Computed values

Calculations on tetragonal Tl2ZnGeTe4 in No. 121 with r2SCAN, of the electrons alone, at long wavelengths yield a Δn of 0.149 and a refractive index (RI) of 3.550. Calculations on orthorhombic Ba2HgAs2 in No. 72 with r2SCAN+rVV10 yield a D_calc of 6.36 g/cm^3, an energy relative to competing phases of 52 meV/atom and an atomization energy per atom of 3.30 eV/atom.